Computed values

When La3Pt4Ge2 (C2/m) is calculated with r²SCAN, the bare plasma frequency ω_pl is 2.84 eV, the r.m.s. Fermi speed is 3.57 ×10⁵ m/s, the ρ_0 × λ is 24.6 ×10⁻¹⁶ Ω m², the minimum unscreened plasma frequency is 2.13 eV, the largest principal plasma frequency is 3.55 eV and the ρλ along the most favorable axis is 17.2 ×10⁻¹⁶ Ω m².
When holes in ordered Cd0.25Zn0.75S (#215) is calculated with HSE06 + SOC, the Seebeck coefficient S at T = 600 K and doping concentration 1e+18 cm⁻³ is 691 μV/K, the Seebeck coefficient S at T = 600 K and doping concentration 1e+19 cm⁻³ is 493 μV/K, the Seebeck coefficient S at T = 600 K and doping concentration 1e+20 cm⁻³ is 299 μV/K and the Seebeck coefficient S at T = 600 K and doping concentration 1e+21 cm⁻³ is 126 μV/K.
When HfNiP (#187) is calculated with HSE, the lowest zone-center optical phonon frequency (negative if imaginary) is 145.1 1/cm.
When In2SnSr8 (#12) is calculated with r²SCAN, the distance between the nearest strontium and indium atoms is 3.38 angstrom and the distance between the nearest strontium and tin atoms is 3.46 angstrom.
When P-3m1 MgCl2(0001) on F-43m ZnS(110) is calculated with r2SCAN+rVV10 with HSE06 band edges, the E_v(MgCl2) - E_v(ZnS) is -2.19 eV and the E_c(MgCl2) - E_c(ZnS) is 1.41 eV.
When AuSb (#63) is calculated with r2SCAN+rVV10, the hyperbolic bandwidth is 0.00 eV and the mean ε2 over 800–2500 nm (interband only, no Drude term) is 37.
We ran r2SCAN+rVV10 with HSE06 band edges on Ti (0001)/anatase-structured TiO2 (001) and found that its E_c − E_F at the interface is 0.05 eV. As measured, Ti on TiO2 has a Schottky barrier for electrons of 0.18 eV (oxide or sulphide film on metal contact, Schottky emission I-V-T).
When CTaTi2Zn (#123) is calculated with r²SCAN, the unscreened free-electron (Drude) plasma energy is 3.15 eV, the lowest bare plasma energy over all polarisations is 3.00 eV, the energy of the lowest-lying plasmon is 10.14 eV, the opaque-surface solar absorptance α_sol is 48 %, the luminous transmittance T_lum for a 10 nm thin film is 17 % and the hyperbolic bandwidth is 0.00 eV.